We ran r2SCAN meta-GGA on Ba2Nb2O7 [P-1] (gap: G0W0, wavelength: 800, thickness: 500) and found that its computed EP at the smallest direct gap is 0.28 eV.
We ran r²SCAN+U on MnFe2TiO6 [R3] and found that its computed EP at the smallest direct gap is 0.09 eV, its computed blueshift of the optical absorption onset from the electronic band gap is 0.33 eV, its refractive-index anisotropy at 589 nm is 0.237 and its real refractive index (589 nm) is 3.03.
We ran r²SCAN+rVV10 on Tl4RaSe7 [Pmn21] and found that its computed EP at the smallest direct gap is 1.72 eV.